| Formula | Space group | Functional | avg. Im ε_inter for λ from 800 to 2500 nm |
|---|---|---|---|
| CuPd2Zr | Pmmn | r²SCAN | 22 |
| TiTeSe | P3m1 | r2SCAN+rVV10 | 21 |
| FeMn3 | Cmmm | r²SCAN | 37 |
| Zn3NiSr2Ge4 | P-4m2 | r²SCAN | 32 |